Calculated properties

| formula | space group | method | result |
|---|---|---|---|
| trigonal Rb2OTe | P321, no. 150 | an independent-particle absorption spectrum (r2SCAN, shifted to HSE06's gap) | birefringence Δn at 589 nm 0.053; refractive index at 589 nm 2.06; calculated absorption onset relative to the band gap 0.06 eV |
| tetragonal TaNbRu2 | P4/mmm, no. 123 | r2SCAN | lattice constant a 3.053 Å; unit-cell parameter c 6.806 Å; crystallographic density Dx 12.46 g/cc; average nearest-neighbor distance 2.708 Å |
| orthorhombic YSc2Ni | Pnma, no. 62 | PBE | crystallographic density Dx 4.37 g/cc; signed distance to the hull of all other phases (positive above) 20 meV/atom; crystal binding energy relative to isolated atoms 4.55 eV atom⁻¹; density of states at the Fermi level 1.29 per eV per atom |
| AlB2-type ZrB2 | - | vdW-DF-cx | ρ0 × λ (∥ c) 24.90 10⁻¹⁶ Ω m² |